Simulation summary

## magnesium scandium zirconium oxide (MgSc2ZrO) (P4/mmm, no. 123)
DFT (PBEsol) results
unit cell volume (5 atoms): 87.34 Å³
volume per atom: 17.47 Å³

## RbBSe3 (P2_1/c, no. 14)
DFT (PBEsol) results
volume of the conventional unit cell (Z = 4): 526.3 Å³

## scandium rhenium platinum silicide (Sc2RePt3Si4) (P-4m2, no. 115)
WC results
volume of the conventional unit cell: 162.5 Å³
number of atoms in the cell: 10

## Al8As7N (F-43m, no. 216)
DFT (PBEsol) results
conventional cell volume (64 atoms): 1334 Å³

## lead mercury selenide (PbHgSe2) (Pnma, no. 62)
DFT (PBEsol) results
conventional cell volume (Z = 4): 430.3 Å³

## Li10Au3Zn4GaAl2As10 (C222)
hybrid DFT (HSE06) results
cell volume: 1061 Å³
number of atoms in the cell: 60

## lithium oxide (LiO) (P4_2/mmc, no. 131)
DFT (PBE) results
volume of the conventional unit cell (4 atoms): 42.81 Å³

## Mg4HfSiO8 (C2/m, no. 12)
DFT (r2SCAN) results
unit cell volume (28 atoms): 297.1 Å³

## FeSeO4 (Pmn2_1, no. 31)
PET-OMat-S (machine-learned potential) results
remark: not the ground state
volume of the unit cell: 154.2 Å³
number of formula units Z: 2

## Au-Hf-Al compound Au2HfAl (Fm-3m, no. 225)
LAK results
conventional cell volume: 293.0 Å³
number of formula units Z: 4

## Al-Pb compound AlPb3 (Pm-3m, no. 221)
PET-OMAD-S (machine-learned potential) results
cell volume: 110.4 Å³
number of formula units Z: 1

## Ta-Ti-V-Fe compound Ta4TiVFe2 (P4/mmm, no. 123)
DFT (PBEsol) results
unit cell volume: 118.7 Å³
number of formula units Z: 1

## Pd2InAl (P4/mmm)
mBEEF results
unit cell volume: 62.60 Å³
number of formula units Z: 1

## CoNi8Si2 (Immm)
DFT (r2SCAN) results
unit cell volume (22 atoms): 238.7 Å³

## cerium magnesium palladium silicide (Ce2MgPd3Si4) (P-4m2, no. 115)
DFT (r2SCAN) results
volume of the conventional unit cell: 184.7 Å³
number of atoms in the cell: 10
volume per atom: 18.47 Å³

## B1 RbH
DFT (PBEsol) results
unit cell volume (8 atoms): 208.1 Å³